HfTaF6 (Fm-3m) / PBEsol+SOC (remark: doubtful: a missing or small moment may come from starting with too little spin, or none) / density of states N(E) averaged over approximately E<sub>F</sub> ± 0.2 eV 0.867 states/eV per atom
hexagonal Al<sub>3</sub>Ca<sub>3</sub>CuSi<sub>2</sub> (P-62m) / WC (remark: doubtful: it includes the strain energy of another functional's geometry) / enthalpy of formation -0.44 eV/atom
monoclinic Ag<sub>5</sub>Pd<sub>6</sub>Sn (P2/m), neutral Pd-on-Ag antisite (Pd<sub>Ag</sub>) (next to 2 Ag, 8 Pd and 2 Sn), supercell size: 24 atoms, reference: pure elements / r²SCAN / defect formation enthalpy ΔH<sub>f</sub> 0.01 eV
orthorhombic AgBiCl<sub>2</sub>S (Cmcm), Ag-on-Bi antisite (Ag<sub>Bi</sub>), growth conditions giving the lowest defect formation energy / r²SCAN with HSE06 band edges (remark: further charges may be stable) / defect formation energy of the 0 charge state for E<sub>F</sub> at the valence band edge 2.31 eV / defect formation energy of the -1 charge state for E<sub>F</sub> at the valence band edge 2.31 eV / defect formation energy of the -2 charge state for E<sub>F</sub> at the valence band edge 2.34 eV / defect formation energy of the -3 charge state for E<sub>F</sub> at the valence band edge 4.96 eV / defect formation energy of the -4 charge state for E<sub>F</sub> at the valence band edge 6.82 eV
Heusler Co<sub>2</sub>MnSi (Fm-3m), (001) plane strained biaxially by +1.2% / LDA / magnetic moment per atom 1.25 μ_B/atom [measured: unstrained Co2MnSi (L21, Fm-3m): saturation moment per atom = 1.2 μB (polycrystal, bulk sample)]
PbGa2O5 (Cmcm) / r²SCANh / theoretical E<sub>gap</sub> 2.18 eV
triclinic Cl<sub>8</sub>Li<sub>2</sub>PbTc (P-1) / r²SCAN+rVV10 / energy separation to the next valence band of the same spin 0.05 eV
tetragonal AgCa<sub>2</sub>Ge<sub>4</sub>Pd<sub>3</sub> (P-4m2) / r²SCAN / B<sub>0</sub> 94 GPa
hexagonal MoNbS<sub>2</sub>Se<sub>2</sub> (P-6m2), In-on-Mo substitution (In<sub>Mo</sub>), substitution level 1/4 / rev-vdW-DF2 / density of states N(E) averaged over approximately E<sub>F</sub> ± 0.4 eV 0.704 states/eV per atom
mückeite (BiCuNiS<sub>3</sub>), at a temperature of 600 K / r²SCAN / κ<sub>L</sub> 1.2 W/(m K) / isotope-pure lattice thermal conductivity (LTC) 1.2 W/(m K) / polycrystalline lattice thermal conductivity (100 nm grain size) 0.86 W/(m K) / lattice contribution to the thermal diffusivity 0.56 mm²/s / C<sub>V</sub> 2.12 MJ/(m³ K) / anharmonic linewidth/frequency (heat-capacity-weighted, %) 4.4
rhombohedral Cd<sub>3</sub>MgSeTe<sub>3</sub> (R3m) / LDA / average volume per atom 31.4 A^3/atom
NdAu2In4 (Pnma) / r²SCAN / g(E<sub>F</sub>) 0.27 per eV per atom
tetragonal CuGeSr (I4<sub>1</sub>md) / r²SCAN / plasma frequency 3.77 eV / root mean square (RMS) electron velocity on the Fermi surface 5.44 ×10⁵ m/s / figure of merit ρ<sub>0λ</sub> 19.4 ×10⁻¹⁶ Ω m² / lowest plasma frequency ω<sub>p</sub> 3.68 eV / ω<sub>p</sub>,max 3.94 eV / product of bulk resistivity and mean free path (ρ<sub>0λ</sub>) along the optimal axis 18.7 ×10⁻¹⁶ Ω m²
tetragonal F<sub>5</sub>NaORb<sub>2</sub>Ti (I4mm) / r²SCAN / mass density 3.862 g/cm³ / average nearest-neighbour interatomic distance 2.146 Å / lattice parameter a 5.979 Å / lattice parameter c 8.485 Å / average distance d<sub>avg</sub> from Rb to the 12 nearest atoms 3.000 Å
orthorhombic Ge<sub>2</sub>STe (Pmc2<sub>1</sub>), two-dimensional (2D) nanosheet, thickness of 4 layers / HISS / theoretical E<sub>gap</sub> 0.81 eV
trigonal Ag<sub>2</sub>InO<sub>4</sub>Sc (P-3m1) / r²SCAN / conduction-band effective mass 0.42 m0
scheelite-type KO<sub>4</sub>Re / r²SCAN / average phonon frequency of the K atoms 124 cm-1 / average phonon frequency of the Re atoms 190 cm-1 / average phonon frequency of the O atoms 459 cm-1
orthorhombic CoIn<sub>2</sub>La (Cmcm) / r²SCAN / absorptive part ε<sub>2</sub> of the interband dielectric function averaged from 800 to 2500 nm 24
hexagonal AlBa<sub>3</sub>N<sub>3</sub> (P6<sub>3</sub>/m) / r²SCAN / enthalpy of formation -0.87 eV/atom
monoclinic CdCu<sub>2</sub>S<sub>2</sub>Se<sub>2</sub>Si (C2) / r²SCAN / highest longitudinal piezoelectric constant e 0.25 C/m² / longitudinal d<sub>max</sub> 3.1 pC/N / largest piezoelectric shear constant d 6.7 pC/N / absolute value of the hydrostatic piezoelectric modulus d<sub>h</sub> 0.3 pC/N / largest longitudinal piezoelectric voltage constant 33.7 mV m/N / maximum piezoelectric coupling k² for the thickness mode 0.5 %
V3Rh7 (C2/m) / r²SCAN / V–Rh nearest-neighbor distance 2.57 Å
hexagonal P<sub>3</sub>Sc<sub>7</sub>(10-10) slab (P6<sub>3</sub>mc), Sc termination above 2 Sc / r²SCAN / WF 3.04 eV
trigonal Ra<sub>2</sub>Se<sub>3</sub>Sr (P-3m1), Se vacancy defect (Vac<sub>Se</sub>), Wyckoff position 2d (1/3, 2/3, 0.85) / r²SCAN+rVV10 with HSE06 band edges (remark: further charges may be stable) / zero-phonon line energy E<sub>ZPL</sub> for capture of a hole by the defect with charge +1 1.55 eV / relaxation energy E<sub>rel</sub> (hole capture, initial charge +1) 0.59 eV / mean energy of the phonons coupled to hole capture by a centre of charge +1 15 meV / lower bound on the Huang–Rhys factor S for hole capture in charge state +1 40.3 / classical NMP hole-capture barrier (initial charge state +1) 0.39 eV / PL band maximum ħω_max for radiative capture of a VBM hole in charge state +1 0.96 eV
tetragonal CuY<sub>3</sub>(110) slab (P4/mmm), t<sub>film</sub> = 12.2 Å / r²SCAN+SOC / density of states N(E) averaged over approximately E<sub>F</sub> ± 0.2 eV 1.527 states/eV per atom